First-principles data

At the r2SCAN meta-GGA level, a neutral S vacancy in In3Se2S2 (C2/m) (S-rich) shows an E_form of 2.01 eV.
At the r2SCAN meta-GGA level, PtZnGa (P42/mmc) shows an unscreened Drude plasma frequency ħω_p of 7.38 eV, a position of the lowest plasmon resonance of 14.77 eV, a quasi-static Q_LSPR (−ε1/ε2) at 633 nm of 1.6, a solar absorptance αs (opaque) of 22 %, a daylight transmittance of a 10 nm film of 33 % and a width of the photon-energy range with hyperbolic dispersion of 0.00 eV.
According to r2SCAN meta-GGA, the (211) surface of Ca3Ir4Ge4 (I-43m) (ending in Ge over 2 Ge) has a work function φ of 3.88 eV.
According to r2SCAN meta-GGA, Cu3Sn4O12 (Im-3) has a magnetic moment of 0.05 μ_B/atom.
At the r2SCAN meta-GGA level, Na3Cu2SbO6 (C2/m) shows a C44 of 54.2 GPa, a C55 of 52.3 GPa, a C66 of 63.5 GPa, a C15 of 27.6 GPa, a C25 of 9.1 GPa and a C35 of 17.1 GPa.
According to r²SCAN+rVV10, Bi2La3S (#164) has a density of states at the Fermi level with spin-orbit coupling of 0.40 per eV per atom.
At the r²SCAN+rVV10 level, C8H18Cu3N12O6S2 (P-1) shows a saturation magnetization of 0.066 T.
According to r²SCAN with HSE06 band edges, N substituting for O in ordered Mg0.5Zn0.5O (#166) has a 0–0 transition energy for electron capture starting from charge state 0 of 2.57 eV and an avg. phonon energy (e⁻ capture at q = 0) of 62 meV.